{"compound": "RuIrNi2Cu8", "space_group": "I4/mmm, #139", "method": "PBEsol+DMFT", "electronic heat capacity coefficient γ [mJ/(mol K²)]": 30.64}
{"compound": "(1 1 0) RuIrCuAl surface", "space_group": "P4mm, #99", "system": "d_slab = 4.0 Å", "method": "PBEsol+DMFT", "electronic heat capacity coefficient γ [mJ/(mol K²)]": 10.068}